DFT results

tetragonal Cu1 In3 P2 Se2 (space group P4̄m2, No. 115) (temperature: 300, mass of: Cu, mass: 107.9) was studied in Boltzmann equation in r2SCAN+rVV10, with Cu's mass set to 107.9, where its coherence fraction κ_C/(κ_P + κ_C) at 300 K from r2SCAN BTE calculations with one element's mass modified equals 0.75 %, its 4-phonon to total scattering rate ratio τ_4ph⁻¹/τ_tot⁻¹ for heat-carrying modes with one element's mass rescaled (phonon BTE, r2SCAN, 300 K) equals 20.3 %, its κ-weighted median phonon MFP at 300 K with mass substitution on one element (Boltzmann transport, r2SCAN meta-GGA) equals 161.6 nm, its κ_ph,a (300 K, r2SCAN BTE, modified mass for one atomic species) equals 8.64 W/m-K, its phonon thermal conductivity along the b axis at T = 300 K from r²SCAN Boltzmann transport calculations with the mass of one atomic species modified equals 8.64 W/m-K and its phonon thermal conductivity in the c direction at 300 K from the BTE with r2SCAN force constants and one element assigned a different mass equals 4.89 W/m-K.

rhombohedral Sm(HCO₂)₃ (space group R3m, No. 160) was studied in r2SCAN, where its Sm RMS displacement per axis at 0 K equals 0.032 Å, its H RMS displacement per axis at 0 K equals 0.148 Å, its C RMS displacement per axis at 0 K equals 0.062 Å and its O RMS displacement per axis at 0 K equals 0.065 Å.

cubic Br12 Cs4 Li1 Mn3 (space group Im3̄m, No. 229) was studied in r2SCAN+U+rVV10, where its DOS(E_F) equals 0.24 per eV per atom.

MnWO4 (space group P2/c) was studied in r2SCAN, where its magnetization M equals 0.00 μ_B/atom.